Calculated properties

At the r2SCAN meta-GGA level, the (110) face of CuCrZrS4 (copper chromium zirconium sulfide) (space group Imma, No. 74) (outermost layer half a plane of Cu, subsurface S) shows a computed gap at face of 0.31 eV.
At the r²SCAN+rVV10 with HSE06 band edges level, I-42d ZnGeAs2(101) on Cmc21 SrBi2Ta2O9(110), fit 3 shows a valence offset (film less substrate) of 3.28 eV and a conduction offset (film less substrate) of 0.565 eV.
At the Vashishta (force field) level, 8H-SiC (+1.5% uniaxial strain parallel to [0001]) shows an energy relative to the unstrained cell of 2.568 meV/atom and a uniaxial stress, positive in tension of 5.293 GPa.
According to HSE06 hybrid DFT, Pb2CuAuO4 (lead copper gold oxide) (space group P4/mmm, No. 123) has a lowest optical phonon at the zone centre (negative if imaginary) of -85.30 cm⁻¹.
At the r²SCAN+U level, CsLuNiO3 (cesium lutetium nickel oxide) (space group Cmcm, No. 63) shows a field gradient Vzz (Cs) of 12.3 ×10²¹ V/m², a field gradient's asymmetry (Cs) of 0.39, a quadrupole coupling size (Cs) of 1.02 MHz, a highest NQR line (Cs) of 0.215 MHz, a field gradient Vzz (Lu) of 19.1 ×10²¹ V/m² and a field gradient's asymmetry (Lu) of 0.76.
According to r2SCAN meta-GGA, Ti4C3P (space group R-3m, No. 166) has a unscreened plasma energy of free electrons of 3.81 eV, a least unscreened plasma energy over polarisations of 1.03 eV, a lowest plasmon of 22.04 eV, a sunlight absorbed by an opaque piece of 48 %, a daylight through a 10 nm film of 25 % and a width of hyperbolic range of 0.38 eV.
According to r2SCAN meta-GGA, the (100) face of Mg3Sn2O7 (magnesium tin oxide) (space group Cmc2_1, No. 36) (outermost layer O, subsurface Mg) has a filled surface states above valence top of 1.19 eV and a tensile surface stress averaged over directions of -0.9 N/m.
According to DFT (PBEsol), SrCuO2 (strontium copper oxide) (space group P4/mmm, No. 123) (same cell size and shape as SrAgO2) has an elastic Debye temperature of 382.0 K.
At the r²SCAN with spin–orbit coupling level, VSb2F8 (space group C2/c) shows an orbital moments (spins along b, V) of -0.029 μB.
At the r²SCAN with hybrid band edges level, gallium nitride with a DyN0.39O0.91 overlayer (remark: a learned potential made the glass; this method failed a lab check: barrier for electrons; 4f levels left out) shows an electron barrier of 0.576 eV.
According to r2SCAN meta-GGA, the Zr-Co-Ni compound Zr6CoNi (space group Amm2, No. 38) has a plasma frequency of 2.43 eV, a rms Fermi velocity of 2.21 ×10⁵ m/s, a resistivity times mean free path of 19.8 ×10⁻¹⁶ Ω m², a lowest plasma frequency of 1.83 eV, a highest plasma frequency of 2.98 eV and a resistivity times mean free path along best axis of 14.6 ×10⁻¹⁶ Ω m².
According to r2SCAN meta-GGA, LiYCl4 (lithium yttrium chloride) (space group I4_1/a, No. 88) has a field gradient Vzz (Cl) of -6.55 ×10²¹ V/m², a field gradient's asymmetry (Cl) of 0.58, a quadrupole coupling size (Cl) of 12.9 MHz and a highest NQR line (Cl) of 6.82 MHz.
At the r2SCAN meta-GGA level, the Mn-Fe-Ir compound Mn6FeIr (space group P4/mmm, No. 123) (remark: metallic, and in good metals electrons carry most of the heat) shows a bulk over shear modulus of 1.47, a longitudinal sound speed of 5.18 km/s, a transverse sound speed of 3.09 km/s, a mean sound speed of 3.42 km/s, a Debye temperature of 426 K and a minimum lattice thermal conductivity of 1.1 W/(m K).
According to r2SCAN meta-GGA, NaOs(PO4)2 (space group C2/m) has an energy above hull of 35 meV/atom, a cohesive energy of 5.18 eV/atom, a density of 4.39 g/cm³ and a formation energy with spin-orbit coupling of -1.960 eV/atom.
At the DFT (PBEsol) level, the (010) face of Sc5As4Se (space group Immm, No. 71) (d_slab = 5.4 Å) shows a surface energy of 0.75 J/m2.
At the r²SCAN with spin–orbit coupling level, Li2NbO3 (space group C2/m) shows a valence spin splitting of 0.00 meV, a valence spin splitting coefficient α of 0.00 eV Å, a conduction spin splitting of 0.00 meV and a conduction spin splitting coefficient α of 0.00 eV Å.
According to r2SCAN meta-GGA, K2(PF6)Br (space group C2/m, No. 12) has a distance to the next valence band of 0.00 eV.
According to DFT (PBEsol), the W-Nb-Mo compound WNbMo6 (space group Amm2, No. 38) has a volume of 15.6 Å³/atom.
At the r²SCAN+rVV10 level, TlInSn2Br6 (thallium indium tin bromide) (space group R3, No. 146) shows an electron effective mass of 0.86 m_e.
According to r²SCAN+rVV10, C6H2O2F4 (space group P2_1/c, No. 14) has a bulk over shear modulus of 2.90, a longitudinal sound speed of 3.58 km/s, a transverse sound speed of 1.74 km/s, a mean sound speed of 1.96 km/s, a Debye temperature of 269 K and a minimum lattice thermal conductivity of 0.84 W/(m K).
According to r²SCAN+rVV10, KPbSnCl5 (potassium lead tin chloride) (space group C2/c, No. 15) has a band centre from the valence band top (filled shells, Sn 5s) of -4.31 eV, an electrons per atom (filled shells, Sn 5p) of 1.4, an electrons per atom (filled shells, Cl 3p) of 5.5 and a band centre from the valence band top (filled shells, Cl 3p) of -2.24 eV.
According to r²SCAN+rVV10 with HSE06 band edges, P2/c NiWO4(010) on P2/c ZnWO4(010) has a valence offset (film less substrate) of 0.818 eV and a conduction offset (film less substrate) of 0.357 eV.
According to r2SCAN meta-GGA, the Ir-Al compound Ir2Al3 (space group P-3m1, No. 164) has a resistivity times mean free path along worst axis of 13.0 ×10⁻¹⁶ Ω m².
According to HSE06 hybrid DFT, the (010) surface of Pd3Sb2 (space group Ibam) (5.4 Å film) (remark: doubtful: it includes the strain energy of another functional's geometry) has a surface energy of 0.62 J/m2.
At the r2SCAN meta-GGA level, the Ca-In-Sn compound Ca3In12Sn (space group P4/mmm, No. 123) shows an electrons per atom (filled shells, In 5s) of 1.3, a band centre from the Fermi level (filled shells, In 5s) of -4.93 eV, an electrons per atom (filled shells, In 5p) of 2.0, a band centre from the Fermi level (filled shells, In 5p) of -2.96 eV, an electrons per atom (filled shells, Sn 5s) of 1.6 and a band centre from the Fermi level (filled shells, Sn 5s) of -6.33 eV.
According to r²SCAN with spin–orbit coupling, Rb2B2P2S9 (space group Pmn2_1, No. 31) has a valence spin splitting of 0.00 meV, a valence spin splitting coefficient α of 0.12 eV Å and a conduction spin splitting of 0.00 meV.
At the HSE06 hybrid DFT level, NiAuTe2 (nickel gold telluride) (space group R-3m, No. 166) shows a computed band gap of 0.00 eV.
At the r²SCAN with HSE06 band edges level, the sodium/zinc oxide (000-1) interface (remark: this method failed its lab check) shows an electron barrier of 0.16 eV and a hole barrier of 2.34 eV.
According to rSCAN, L12 TiRh3 (-1.5% uniaxial strain parallel to [001]) has a density of states within about 0.2 eV of the Fermi level of 0.868 states/eV per atom, a mean Fermi velocity of 4.262 10⁵ m/s, an energy relative to the unstrained cell of 2.554 meV/atom and a uniaxial stress, positive in tension of -3.962 GPa.
At the r²SCAN+rVV10 shifted to the HSE06 gap level, ScCl5 (space group P2/m) shows an onset of direct absorption at 1 per μm of 3.96 eV, a computed onset above band gap of 0.18 eV, an onset of direct absorption at 10 per μm of 5.25 eV, a direct absorption at 589 nm of 0.00 per μm and an efficiency of an ideal solar cell 0.5 μm thick by direct absorption of 0.1 %.
At the r2SCAN meta-GGA level, SrAu2Zn2In (space group P-3m1) shows a colour CIELAB (L*) of 87, a colour CIELAB (a*) of -2, a colour CIELAB (b*) of 4 and a colour CIELAB (C*) of 4.
According to r2SCAN meta-GGA, Co3MnS4 (space group P-43m) has a field gradient's asymmetry (S) of 0.00, a quadrupole coupling size (S) of 2.37 MHz and a highest NQR line (S) of 1.19 MHz.